First-principles data

| formula | space group | functional | remark | result | expt. |
|---|---|---|---|---|---|
| monoclinic Na4P4O12·4H2O | P21/c | r2SCAN | - | energy above the hull (EAH) 32 meV per atom; E_coh per atom 4.45 eV/atom; density 2.19 g/cc | density = 2.36 g/cm³ |
| orthorhombic TiInBa2S5 | Cmc21 | r2SCAN+rVV10 | - | energy above the hull (EAH) 50 meV per atom; E_coh per atom 4.82 eV/atom; density 4.41 g/cc | - |
| monoclinic ZrSe2S | P21/m | r2SCAN+rVV10 | - | energy above the hull (EAH) 0.0 meV per atom; E_coh per atom 4.95 eV/atom; density 5.13 g/cc | - |
| orthorhombic MgTeO3 | Pnma | r2SCAN | - | energy above the hull (EAH) 62 meV per atom; E_coh per atom 4.35 eV/atom; density 5.47 g/cc; energy of formation including the spin-orbit interaction -1.838 eV/atom | - |
| orthorhombic Cr2Hg6O9 | P212121 | r2SCAN+U | - | energy above the hull (EAH) 9 meV per atom; density 7.92 g/cc; energy of formation including the spin-orbit interaction -1.022 eV/atom | - |
| monoclinic AuAg5F6 | C2/m | r2SCAN | - | energy above the hull (EAH) 44 meV per atom; E_coh per atom 2.99 eV/atom; density 7.87 g/cc; energy of formation including the spin-orbit interaction -1.067 eV/atom | - |
| SrCr3O(PO4)3 | P21/m | r2SCAN+U | - | energy above the hull (EAH) 15 meV per atom; density 3.77 g/cc | - |
| rhombohedral Ga3AgCs2F12 | R-3m | r2SCAN | - | energy above the hull (EAH) 0.0 meV per atom; E_coh per atom 4.11 eV/atom; density 4.71 g/cc | - |
| defect chalcopyrite Al2CdS4 | I-4 | r2SCAN | - | energy above the hull (EAH) 0.0 meV per atom; E_coh per atom 4.03 eV/atom; density 3.07 g/cc | density = 3.06 g/cm³ (thiogallate) |
| triclinic Be2(BO3)(OH)·H2O | P1 | r2SCAN+rVV10 | - | energy above the hull (EAH) 0.0 meV per atom; E_coh per atom 5.37 eV/atom; density 2.09 g/cc | Be2(BO3)(OH)(H2O) (berborite, 1T, P3): density = 2.05 g/cm³ (calculated from X-ray cell) |
| triclinic C10H15NO2 | P-1 | r2SCAN+rVV10 | - | energy above the hull (EAH) 249 meV per atom; E_coh per atom 4.51 eV/atom; density 1.30 g/cc | - |
| tetragonal CdRb2CsBr5 | I4/mcm | r2SCAN+rVV10 | - | energy above the hull (EAH) 12 meV per atom; E_coh per atom 2.95 eV/atom; density 4.17 g/cc | - |
| monoclinic CaB2S3O13 | P21/m | r2SCAN | - | energy above the hull (EAH) 0.0 meV per atom; E_coh per atom 5.13 eV/atom; density 2.83 g/cc | - |
| trigonal BaAgTlF6 | P312 | r2SCAN | - | energy above the hull (EAH) 78 meV per atom; E_coh per atom 3.88 eV/atom; density 5.41 g/cc; energy of formation including the spin-orbit interaction -2.500 eV/atom | - |
| monoclinic TaSrK5P4 | Cc | r2SCAN+rVV10 | - | energy above the hull (EAH) 0.0 meV per atom; E_coh per atom 3.42 eV/atom; density 2.89 g/cc; energy of formation including the spin-orbit interaction -0.775 eV/atom | - |
| TlCu2Br8 | P-1 | r2SCAN+rVV10 | - | energy above the hull (EAH) 64 meV per atom; E_coh per atom 2.42 eV/atom; density 5.12 g/cc; energy of formation including the spin-orbit interaction -0.368 eV/atom | - |
| orthorhombic Ag2SrGeSe4 | Pmn21 | r2SCAN+rVV10 | - | energy above the hull (EAH) 62 meV per atom; E_coh per atom 3.62 eV/atom; density 5.34 g/cc | - |
| cubic Sn12SrK10 | I-43m | r2SCAN | - | energy above the hull (EAH) 0.0 meV per atom; E_coh per atom 2.57 eV/atom; density 3.57 g/cc; energy of formation including the spin-orbit interaction -0.417 eV/atom | - |
| trigonal NaCsSeF6 | P312 | r2SCAN | - | energy above the hull (EAH) 75 meV per atom; E_coh per atom 3.40 eV/atom; density 3.18 g/cc | - |
| monoclinic HgBa2O2Br2 | C2/m | r2SCAN+rVV10 | - | energy above the hull (EAH) 0.0 meV per atom; E_coh per atom 4.20 eV/atom; density 6.10 g/cc; energy of formation including the spin-orbit interaction -2.225 eV/atom | - |
| Rb3Nd2AcSe6 | C2/m | r2SCAN+rVV10 | 4f levels left out | energy above the hull (EAH) 5 meV per atom; density 5.16 g/cc; energy of formation including the spin-orbit interaction -2.033 eV/atom | - |
| triclinic WLiNa3O5 | P-1 | r2SCAN | - | energy above the hull (EAH) 0.0 meV per atom; E_coh per atom 4.93 eV/atom; density 4.98 g/cc; energy of formation including the spin-orbit interaction -2.226 eV/atom | - |
| orthorhombic Mo2MgO5 | Cmcm | r2SCAN+U | - | energy above the hull (EAH) 95 meV per atom; density 4.89 g/cc | - |
| orthorhombic Be3Fr2S4 | Ibam | r2SCAN | - | energy above the hull (EAH) 0.0 meV per atom; density 4.91 g/cc; energy of formation including the spin-orbit interaction -1.235 eV/atom | - |